Calculations on Ca2BiF (space group P21/c) with r2SCAN+rVV10 yield an E_form of -2.3 eV atom⁻¹.
With DFT (PBEsol), we obtain for BeCdSn2P4 (space group I-4, no. 82) (remark: without LO-TO splitting) a highest optical phonon frequency at Γ of 541 cm^-1.
Calculations on Ga2Al4P5As (space group Cm, no. 8) with DFT (r2SCAN) yield a shortest Ga–X distance (X in the first shell) of 2.357 Å and a longest Ga–X distance (X = first-shell neighbor) of 2.426 Å.
With GAM, we obtain for In2Ga2BAs5 (space group I-4m2, no. 119) (remark: without LO-TO splitting) a highest optical phonon frequency at Γ of 514 cm^-1.